First-principles data

| compound | symmetry | system | functional | remark | result |
|---|---|---|---|---|---|
| V2Co4PtGeSi4 | I4mm, no. 107 | under an applied pressure of 2.5 GPa | PBEsol+DMFT | - | electronic heat capacity coefficient γ 49.81 mJ/(mol K²) |
| a-Cu–Ti–Ni–N (63 at.% Cu, 14 at.% Ti, 7 at.% Ni and 16 at.% N) | - | - | DFT (r2SCAN) | a learned potential made the glass; the alloy has partly unmixed; some cells are partly ordered | states at Fermi level 0.36 per eV per atom; bare Sommerfeld coefficient 1.03 ×10⁻⁴ k_B/K per atom |
| SrMo2Si2C | P4/mmm, no. 123 | - | PBEsol+DMFT | - | electronic heat capacity coefficient γ 8.160 mJ/(mol K²) |
| BaCaSn6 | P-6m2 | - | DFT (r2SCAN) | - | energy above hull 97 meV/atom; cohesive energy 3.33 eV/atom; states at Fermi level 0.38 per eV per atom; unenhanced Sommerfeld coefficient 7.12 mJ/(mol K²); density 6.16 g/cm³; formation energy with spin-orbit coupling -0.369 eV/atom |
| Ru2Co2NiRh | Pmm2, no. 25 | - | PBEsol+DMFT | - | electronic heat capacity coefficient γ 51.792 mJ/(mol K²) |
| Mg2Au4AlSn | R-3m, no. 166 | - | DFT (r2SCAN) | - | energy above hull 75 meV/atom; cohesive energy 3.39 eV/atom; states at Fermi level 0.27 per eV per atom; unenhanced Sommerfeld coefficient 5.12 mJ/(mol K²); density 11.25 g/cm³; formation energy with spin-orbit coupling -0.398 eV/atom |
| ordered Hf0.75Zr0.25As | P3m1, no. 156 | - | DFT (r2SCAN) | - | energy above hull 0.0 meV/atom; cohesive energy 5.73 eV/atom; states at Fermi level 0.30 per eV per atom; unenhanced Sommerfeld coefficient 1.42 mJ/(mol K²); density 9.64 g/cm³; formation energy with spin-orbit coupling -1.198 eV/atom |
| CrFe2Si | I4/mmm, no. 139 | - | PBEsol+DMFT | - | electronic heat capacity coefficient γ 39.932 mJ/(mol K²) |